First-principles data

Crystal, Symmetry, Theory, Estimated Ce³⁺ Stokes shift [eV], Estimated PL linewidth of each Ce(III) doublet component at T = 300 K [meV]
LaYI2Cl4, Amm2, an estimate of Ce³⁺'s light (r2SCAN+U ΔSCF and a learned potential's force constants), 0.27, 199
Ba2P2S6, P2_1/c, an estimate of Ce³⁺'s light (r2SCAN+U ΔSCF and a learned potential's force constants), 0.23, 187